{"formula": "AIS", "sg": "Pmn21", "xc": "PBEsol", "density of states within about 0.2 eV of the Fermi energy [states/eV per atom]": 0.061}
{"formula": "Zr4InC2Se", "sg": "P-6m2", "xc": "PBEsol", "density of states within about 0.2 eV of the Fermi energy [states/eV per atom]": 0.219, "Hill shear modulus [GPa]": 101.3, "E_Hill [GPa]": 245.9, "elastic constant C11 [GPa]": 281.7, "elastic constant C12 [GPa]": 71.81, "elastic constant C13 [GPa]": 80.21}
{"formula": "GaAl4N2Sb3", "sg": "R3m", "xc": "r2SCAN", "density of states within about 0.2 eV of the Fermi energy [states/eV per atom]": 0.155}
{"formula": "SbO2At", "sg": "Cmcm", "case": "+2% biaxial strain in the (001) plane", "xc": "optB88-vdW", "remark": "doubtful: it relaxed to a cell whose proportions differ from the given one's by over 8%", "density of states within about 0.2 eV of the Fermi energy [states/eV per atom]": 0.637, "strain energy [meV per atom]": 5.183, "average in-plane normal stress (+ tensile, − compressive) [GPa]": 1.698}